Simulation summary

Crystal & Symmetry & System & Theory & Remark & Result \\
\hline
monoclinic ZrTi$_2$Ni$_2$Pd$_2$As$_4$ & Pm & - & r2SCAN & metallic, and in good metals electrons carry most of the heat & bulk-to-shear modulus ratio 2.23; longitudinal acoustic velocity 5.44 km/s; transverse elastic wave velocity v$_t$ 2.88 km/s; mean sound velocity v$_m$ 3.22 km/s; T$_{Debye}$ 380 K; lower limit of lattice thermal conductivity 0.98 W/m·K \\
orthorhombic Gd$_2$Co$_3$Si$_5$ & Ibam & - & r2SCAN & - & heat of formation -0.68 eV atom⁻¹ \\
tetragonal ThGeTe & I4/mmm & - & HSE06 + spin-orbit coupling & - & intrinsic a-axis thermopower at 600 K -16 μV K⁻¹; intrinsic a-axis thermopower at 900 K -11 μV K⁻¹; intrinsic Seebeck coefficient along the c axis at 300 K 24 μV K⁻¹; intrinsic Seebeck coefficient along the c axis at 600 K 44 μV K⁻¹; intrinsic Seebeck coefficient along the c axis at 900 K 61 μV K⁻¹ \\
amorphous Si$_{0.443}$C$_{0.139}$N$_{0.418}$:H (21 at.% H, density 2.278 g/cm³) & - & - & r2SCAN+rVV10 & a learned potential made the glass & κ$_{min}$ (Cahill-Pohl, 300 K) 1.5 W/m·K; high-temperature amorphous limit of thermal conductivity (Cahill–Pohl) 2.0 W/m·K; longitudinal elastic wave speed 8.23 km/s; shear-wave velocity V$_S$ 4.98 km/s \\
CsCdAs & - & (100) film, about 9 Å thick (on the ordered crystal's own axes), with Bi for the outermost As & HSE06 & - & calculated lowest direct band-gap energy E$_{dir}$ 0.603 eV \\
Sr4CoTaO8 & Cmmm & - & r2SCAN+U & - & electron polaron coupling constant α 2.38; electron polaron stabilization energy 158 meV; dimensionless Fröhlich hole–phonon coupling constant 3.68; polaron binding energy for holes 246 meV; hole effective mass including the polaron correction 5.8 m_0; average ħω_LO 63 meV \\
trigonal sodium hexafluorotitanate(10-10) & P321 & F termination above F & r2SCAN & - & surface formation energy 0.41 J/m² \\
hexagonal CuCo$_5$ & P-62m & - & PBEsol & - & S-wave velocity of the polycrystalline material 3.426 km/s; θ$_D$^el 519.6 K \\